DFT results

r2SCAN meta-GGA predicts that Ta<sub>2</sub>Ru<sub>3</sub> (space group I4/mmm, no. 139) has a volume per atom of 16 Å³ per atom.
r2SCAN meta-GGA predicts that Ti2MnAl (space group P4/mmm) has a volume per atom of 14 Å³ per atom.
r2SCAN+rVV10 predicts that C<sub>11</sub>H<sub>10</sub>N<sub>2</sub>O<sub>2</sub>S<sub>2</sub> (space group P-1, no. 2) has a volume per atom of 10 Å³ per atom.
HSE06 hybrid DFT gives LuZrGe (space group P4/nmm, no. 129) a volume per atom of 22 Å³ per atom.